DFT results

PET-OMAD-S (machine-learned potential) run on BPSe4 (space group I-4, no. 82) finished: lowest optical phonon at the zone centre (negative if imaginary) = 69.04 cm⁻¹, mean linear thermal expansion coefficient at 300 K = 6.188 10⁻⁶/K, mean Grüneisen parameter at 300 K = 0.320, heat capacity at constant pressure at 300 K = 128.88 J/(mol K), entropy at 298.15 K = 184.80 J/(mol K)